With PET-MAD-S 1.6 (machine-learned potential), we obtain for NiZnGa2 (No. 164) a unit cell volume (4 atoms) of 65.14 Å³.

With PBEsol, we obtain for Cu6Ga2N (No. 225) a unit-cell volume of 428.6 Å³, a number of formula units Z of 4 and a volume per atom of 11.91 Å³.

Calculations on V6W3Mo (No. 11) with r²SCAN yield a cell volume V of 284.6 Å³ and a number of formula units Z of 2.

With r2SCAN+U, we obtain for CuMn3Cr2(PO4)6 (No. 1) a cell volume of 416.9 Å³ and a number of atoms in the cell of 36.

With PBEsol, we obtain for Ta2NiAl3 (R-3m) a unit cell volume (hexagonal axes, Z = 3) of 260.6 Å³ and a volume per atom of 14.48 Å³.

With r²SCAN, we obtain for HfVO4 (No. 13) a volume of the conventional unit cell of 123.1 Å³ and a number of formula units Z of 2.

With MACE-MPA-0 (machine-learned potential), we obtain for Sr2ZrSnO6 (No. 123) a cell volume V of 143.2 Å³ and a number of atoms in the cell of 10.

Calculations on YThTeBr5 (Pm) with rev-vdW-DF2 yield a cell volume V (8 atoms) of 239.6 Å³.